Calculated properties

gamma'-MoC (P63/mmc)
functional: rev-vdW-DF2
cell volume: 83.44 Å³
number of formula units Z: 4

MgHg3S2Se2 (R3m)
functional: r2SCAN
cell volume (hexagonal axes): 647.3 Å³
number of atoms in the cell: 24
volume per atom: 26.97 Å³

rhombohedral Li<sub>4</sub>SrAs<sub>2</sub> (R-3m)
functional: PBEsol
cell volume (hexagonal axes, 21 atoms): 393.8 Å³

Hf10Rh4Zn (I4/mmm)
functional: r2SCAN
cell volume: 562.8 Å³
number of atoms in the cell: 30
volume per atom: 18.76 Å³